{"compound": "amorphous Al0.8Si0.2O1.6 on InGaAs2", "method": "dielectric-dependent PBE0", "remark": "a learned potential made the glass; this method failed its lab check", "calculated insulator band gap [eV]": 7.533}
{"compound": "L10 FePt", "method": "r2SCAN", "density ρ [g/cm³]": 14.98, "formation energy ΔEcp relative to the most competing phases [meV/atom]": -49, "energy of cohesion [eV atom⁻¹]": 5.51, "total density of states (TDOS) at EF [per eV per atom]": 0.62, "experiment": "FePt (tetraferroplatinum, tetragonal, P4/mmm): density = 15.16 g/cm³"}
{"compound": "tetragonal Y2CuIn", "space_group": "P4/mmm, No. 123", "method": "r2SCAN", "Vzz(Y) [×10²¹ V/m²]": 0.25, "electric field gradient asymmetry η at the yttrium nucleus": 0.00, "Vzz(Cu) [×10²¹ V/m²]": 1.55, "electric field gradient asymmetry η at the copper nucleus": 0.00, "Cu NQCC (absolute value) [MHz]": 8.24, "highest NQR transition frequency for Cu [MHz]": 4.12}
{"compound": "monoclinic Ba2Mg9Al3", "space_group": "C2/c, No. 15", "method": "r2SCAN", "volume per atom [Å3/atom]": 25}
{"compound": "L12 Au3Cu", "system": "+2% biaxial strain parallel to (110)", "method": "PET-OMat-S (machine-learned potential)", "E(ε) − E(0) [meV/atom]": 5.868, "⟨σ∥⟩ (tension positive) [GPa]": 2.939}
{"compound": "Ti2IBr3", "space_group": "Pmn21", "method": "HSE06", "maximum magnitude of the atomic-sphere moment μ(Ti) [μB]": 1.61}
{"compound": "orthorhombic NdOsO4", "space_group": "Pna21, No. 33", "method": "r2SCAN", "elastic tensor component C11 [GPa]": 206, "elastic tensor component C12 [GPa]": 109, "elastic tensor component C13 [GPa]": 142, "elastic tensor component C22 [GPa]": 370, "elastic tensor component C23 [GPa]": 134, "elastic tensor component C33 [GPa]": 315}
{"compound": "tetragonal In4GaP4As", "space_group": "I-4m2, No. 119", "system": "pressure: 2 GPa", "method": "GFN1-xTB (tight binding)", "softest optical mode frequency at q = 0 (negative if unstable) [cm^-1]": 17.46}